CdSnS2 (space group Amm2) was studied in r2SCAN+rVV10, where its volume of the unit cell (Z = 2) equals 180.5 Å³. Within DFT-r2SCAN, Nb$_2$BiS$_6$ (space group C2/m) is found to have a volume of the unit cell (Z = 2) of 424.6 Å³. Within DFT-r2SCAN, LaGd2Pt2 (space group R-3) is found to have a volume of the unit cell (hexagonal axes, 45 atoms) of 1157 Å³. ZnGaAlSeS$_2$Te (space group P1) was studied in vdW-DF3-opt2, where its volume of the unit cell (7 atoms) equals 167.7 Å³. Within DFT-r2SCAN, YScNi (space group C2/m) is found to have a volume of the unit cell (Z = 4) of 266.6 Å³ and a volume per atom of 22.22 Å³. Within DFT (LDA), LuCuO$_2$ (space group P6$_3$/mmc) is found to have a volume of the unit cell (8 atoms) of 111.2 Å³. TiCo6Ge6 (space group P6/mmm) was studied in DFT-PBE, where its volume of the unit cell equals 170.5 Å³ and its number of atoms in the cell equals 13. C8H7BrO2 (space group P-1) was studied in r2SCAN+D3(BJ)-ATM, where its volume of the unit cell equals 379.4 Å³ and its number of formula units Z equals 2. LiHfIrSi (space group F-43m) was studied in PET-OMat-S (machine-learned potential), where its volume of the unit cell equals 235.6 Å³ and its number of atoms in the cell equals 16. Hf$_5$TiN$_6$ (space group C2/m) was studied in DFT-PBEsol, where its volume of the unit cell equals 265.0 Å³, its number of formula units Z equals 2 and its volume per atom equals 11.04 Å³. Pt$_6$Ag$_2$B (space group Fm-3m) was studied in PET-MAD-S 1.6 (machine-learned potential), where its volume of the unit cell (Z = 4) equals 543.8 Å³. Within DFT-HSE06, Tl2S (space group R3) (remark: it relaxed far from the starting structure) is found to have a volume of the unit cell (hexagonal axes) of 2768 Å³ and a number of atoms in the cell of 81.